With HSE06 + SOC, we obtain for negative charge carriers (e⁻) in monoclinic Mg₂HfO₄ (space group C2/m) a thermopower at 300 K for a doping level of 1e+18 cm⁻³ of -416 uV/K, a thermopower at 300 K for a doping level of 1e+19 cm⁻³ of -224 uV/K and a thermopower at 300 K for a doping level of 1e+20 cm⁻³ of -76 uV/K.

Calculations on hole carriers in β-gallium oxyhydroxide with HSE06 + SOC yield a thermopower at 300 K for a doping level of 1e+18 cm⁻³ of 712 uV/K, a thermopower at 300 K for a doping level of 1e+19 cm⁻³ of 513 uV/K, a thermopower at 300 K for a doping level of 1e+20 cm⁻³ of 317 uV/K and a thermopower at 300 K for a doping level of 1e+21 cm⁻³ of 133 uV/K.

Calculations on negative charge carriers (e⁻) in monoclinic sodium stannate (Na₂SnO₃) (space group C2/c) with HSE06 + SOC yield a thermopower at 300 K for a doping level of 1e+18 cm⁻³ of -358 uV/K, a thermopower at 300 K for a doping level of 1e+19 cm⁻³ of -173 uV/K and a thermopower at 300 K for a doping level of 1e+20 cm⁻³ of -50 uV/K.

With r2SCAN + SOC, we obtain for electrons in Y2AlF9 (space group P-3m1) a thermopower at 300 K for a doping level of 1e+18 cm⁻³ of -437 uV/K, a thermopower at 300 K for a doping level of 1e+19 cm⁻³ of -244 uV/K and a thermopower at 300 K for a doping level of 1e+20 cm⁻³ of -87 uV/K.